We ran r²SCAN+SOC on PdIr₂Cr (R3̄m) and found that its Cr orbital moment for magnetization along [0.50 1 0.01] is 0.084 μB, its Cr orbital magnetic moment (spin quantization axis along a) is 0.089 μB and its Ir orbital magnetic moment (spin quantization axis along a) is 0.029 μB. We ran r²SCAN+rVV10 on BaZrO₃ (100) on a SnF₃ (100) substrate and found that its shortest interfacial contact distance is 2.03 angstrom. We ran r2SCAN on Zn₃CuCa₄ (Pmm2) and found that its partial DOS of Ca 3d states at E_F per eV and Ca atom is 0.65, its partial DOS of Cu 3d states at E_F per eV and Cu atom is 0.056 and its partial DOS of Zn 3d states at E_F per eV and Zn atom is 0.006. When MnYO₄ (I4₁/amd) is calculated with r²SCAN+U, the hole effective mass in the ab plane is 4.8 m_0 and the hole effective mass along [001] is 4.9 m_0. When MoNiNaO₅F (P1̄) (no spin) is calculated with r²SCAN+U, the V/N is 13.1 Å3/atom. When Ti5CSb3 (P63/mcm) is calculated with r2SCAN, the avg. Bader vol. (Ti) is 11.1 Å3, the avg. Bader vol. (C) is 12.9 Å3 and the avg. Bader vol. (Sb) is 27.8 Å3. When FeBiSrBaO₆ (F4̄3m) is calculated with r2SCAN, the T_CW is -621 K. When Al₇BN₈ (Cm) is calculated with r2SCAN (remark: without LO-TO splitting), the maximum zone-center phonon frequency (no LO-TO splitting) is 823 cm⁻¹. We ran HSE06 on MgCd2I6 (C2/m) and found that its calculated electronic band gap is 3.14 eV. We ran r²SCAN+rVV10 with HSE06 band edges on a Ca₂Pt₃O₈ (0001)/ZnO (101̄0) heterostructure and found that its hole barrier from Ca₂Pt₃O₈ into ZnO is 0.176 eV and its electron barrier from ZnO into Ca₂Pt₃O₈ is 0.616 eV. When Li2HfF6 (P-31m) is calculated with r2SCAN, the effective mass of electrons is 6.60 m_0. When PuCa₂KO₆ (R3) is calculated with r²SCAN+U, the zz component of the K electric-field-gradient tensor in its principal axis system is 2.14 ×10²¹ V/m², the (V_xx − V_yy)/V_zz at the K site is 0.00, the K NQCC (absolute value) is 3.12 MHz and the position of the highest-frequency peak in the potassium NQR spectrum is 1.56 MHz. When CrZnKTe₃ (P2₁/m) is calculated with r²SCAN+rVV10, the effective electron mass at 14° to the [101] direction is 0.38 m_0, the electron effective mass along [010] is 0.50 m_0 and the effective electron mass at 7° to the [101̄] direction is 1.4 m_0. We ran HSE06 on B-type holmium(III) oxide and found that its lattice thermal conductivity along the a axis at room temperature from the Boltzmann transport equation with HSE06 is 3.71 W m-1 K-1, its κ_lat along the b axis at room temperature from the phonon Boltzmann equation in HSE06 is 4.87 W m-1 K-1, its lattice thermal cond. κ_latt ∥ c (T = 300 K, HSE06, Boltzmann eq.) is 3.53 W m-1 K-1, its Λ at κ_cum/κ_L = 0.5 (HSE06 phonon BTE, 300 K) is 26.2 nm, its mean phonon thermal conductivity κ_ph at room temperature for isotopically pure material (Boltzmann transport, HSE06) is 4.05 W m-1 K-1 and its fraction of the scattering of heat-carrying phonons arising from four-phonon (4ph) processes in an HSE06 Boltzmann transport calculation at room temperature is 12.5 %. We ran r²SCAN+rVV10 on melt-quenched amorphous Sn₈Ge₄₁As₂₀Te₃₁ (at.%) (remark: a learned potential made the glass) and found that its phonon heat capacity C_v(100 K) in the harmonic approximation is 0.196 J/(g K), its phonon heat capacity C_v(150 K) in the harmonic approximation is 0.229 J/(g K), its phonon heat capacity C_v(200 K) in the harmonic approximation is 0.243 J/(g K), its phonon heat capacity C_v(250 K) in the harmonic approximation is 0.251 J/(g K), its phonon heat capacity C_v(300 K) in the harmonic approximation is 0.255 J/(g K) and its phonon heat capacity C_v(400 K) in the harmonic approximation is 0.260 J/(g K). We ran r²SCAN+rVV10 on Mo₃TlSe₃ (P6₃/m) and found that its ε_2 at 3 eV excluding the intraband (Drude) term is 16 and its ε_2 at 5 eV excluding the intraband (Drude) term is 14. When indium vanadate (Cmcm) is calculated with PBEsol, the Debye temperature (elastic) is 414.9 K. We ran r²SCAN+SOC on conduction-band electrons in AgAsTeO₆ (P3̄1c) (remark: The undoped crystal's own electrons and holes change the coefficient by 10 μV/K or more up to 10¹⁸ per cm³ at 900 K, and the second set's often at heavier doping and lower temperature too. Those values hang on the gap, and on giving electrons and holes the same relaxation time. r2SCAN usually makes a gap too narrow. HSE06 gives these bands a gap of 2.06 eV) and found that its peak thermoelectric power factor per relaxation time at room temperature is 2.5 ×10¹⁰ W/(m K² s), its peak thermoelectric power factor per relaxation time at 600 K is 7.0 ×10¹⁰ W/(m K² s) and its peak thermoelectric power factor per relaxation time at 900 K is 13 ×10¹⁰ W/(m K² s). When CuNiSeS (R3m) is calculated with r2SCAN, the Ni NQCC (absolute value) is 9.75 MHz, the position of the highest-frequency peak in the nickel NQR spectrum is 4.98 MHz, the zz component of the Se electric-field-gradient tensor in its principal axis system is -1.52 ×10²¹ V/m², the (V_xx − V_yy)/V_zz at the Se site is 0.83, the zz component of the S electric-field-gradient tensor in its principal axis system is -0.51 ×10²¹ V/m² and the (V_xx − V_yy)/V_zz at the S site is 0.99. We ran r²SCAN+rVV10 on C₈H₁₄N₄O (P1̄) and found that its elastic modulus c44 is 4.5 GPa, its elastic modulus c55 is 8.0 GPa, its elastic modulus c66 is 8.1 GPa, its elastic modulus c14 is -1.1 GPa, its elastic modulus c15 is 2.7 GPa and its elastic modulus c16 is -4.9 GPa. When ZnRh₃W₂ (P4/mmm) is calculated with r2SCAN, the density of states at the Fermi level with spin-orbit coupling is 0.49 per eV per atom and the cohesive energy per atom with spin-orbit coupling (SOC) is 5.68 eV atom⁻¹. When Al₃Fe₅ (Cmmm) is calculated with PET-OMat-S (machine-learned potential), the E_form is -0.25 eV atom⁻¹. When scheelite zirconium germanate (-1.6% biaxial strain in the (100) plane) is calculated with DD-RSH-CAM, the calculated electronic band gap is 7.26 eV. When ScSrH₅ (C2/c) is calculated with r2SCAN, the effective electron mass at 9° to the [101̄] direction is 1.2 m_0, the effective electron mass at 6° to the [101] direction is 2.5 m_0 and the electron effective mass along [010] is 3.1 m_0. We ran r2SCAN on GaY₂La (P4/mmm) and found that its width of the hyperbolic frequency range is 0.00 eV and its average imaginary part of the interband relative permittivity (800–2500 nm) is 31. When IrAg₃F₆ (P2₁/c) is calculated with r2SCAN, the bandgap pressure coefficient α_P is 6.2 meV/GPa, the calculated ∂E_g/∂(ln V) is -0.31 eV, the calculated derivative of the smallest direct gap with respect to ln V is -0.31 eV and the bulk modulus is 49.0 GPa. When Al2GeO4 (Ama2) (at 600 K) is calculated with r2SCAN, the phonon frequency below which 50% of the heat is carried is 66 cm⁻¹ and the phonon frequency below which 90% of the heat is carried is 236 cm⁻¹. We ran HSE06 on electrons in NaTbSe2 (R-3m) and found that its thermopower at 600 K for a doping level of 1e+18 cm⁻³ is -609 μV/K, its thermopower at 600 K for a doping level of 1e+19 cm⁻³ is -412 μV/K, its thermopower at 600 K for a doping level of 1e+20 cm⁻³ is -221 μV/K and its thermopower at 600 K for a doping level of 1e+21 cm⁻³ is -74 μV/K. We ran r2SCAN on G-phase Al₁₂Mn and found that its occupation n_3d per Mn atom is 6.1, its mean energy of the filled manganese 3d states measured from the Fermi level is -2.07 eV, its occupation n_3p per Al atom is 2.1 and its mean energy of the filled aluminum 3p states measured from the Fermi level is -4.17 eV. When MoWSr₂O₆ (P2₁/c) is calculated with r²SCAN+U, the elastic modulus c44 is 61.1 GPa, the elastic modulus c55 is 61.0 GPa, the elastic modulus c66 is 88.0 GPa, the elastic modulus c15 is -12.5 GPa, the elastic modulus c25 is -0.1 GPa and the elastic modulus c35 is 9.3 GPa. When SnIr₅Ca₂Si₂ (P4/mbm) is calculated with r2SCAN, the ε_2 at 3 eV excluding the intraband (Drude) term is 10 and the ε_2 at 5 eV excluding the intraband (Drude) term is 8.6. Experiment gives Pb4B2O10S (P21/c) a band gap of 4.03 eV (monoclinic). When Pb₄B₂O₁₀S (P2₁/c) is calculated with BLYP (remark: it relaxed far from the starting structure), the calculated direct band gap is 3.01 eV.